## P212121 Ag2SiO3(010) on Fm-3m Na2S(110)
r2SCAN+rVV10 results
work of separation: 1.12 J/m2
minimum interfacial distance: 2.13 Å
interface dipole barrier: 1.57 eV

## PtCu2Ni in No. 123
DFT-LDA results
density of electronic states g(E) within roughly 0.2 eV on either side of the Fermi level: 1.224 states/eV per atom
⟨v_F⟩: 2.775 10⁵ m/s

## Zn10ZrMg in No. 47
r²SCAN results
CIELAB lightness L*: 80
a* coordinate in CIELAB color space: 2
colour coordinate b*: -2
chroma (C*_ab): 3

## spinel ZnLi2Cl4, free carriers (electrons)
HSE06 + SOC results
highest power factor normalised by the relaxation time at 300 K: 3.5 ×10¹⁰ W/(m K² s)
highest power factor normalised by the relaxation time at 600 K: 12 ×10¹⁰ W/(m K² s)
highest power factor normalised by the relaxation time at 900 K: 23 ×10¹⁰ W/(m K² s)